Crystal; Space group; Functional; Energy lowering from the most stable collinear to a spiral spin structure [meV per magnetic atom]; Fraction of the spin-twist energy cost canceled by competing exchange interactions [%]; Departure from collinearity between the closest mutually rotated neighbouring moments in the spiral [°]; Twist rate of the spin spiral [° per nm]
Na3Ni2SbO6; C2/m; r2SCAN+U; 0.0; 5; 0.00; 0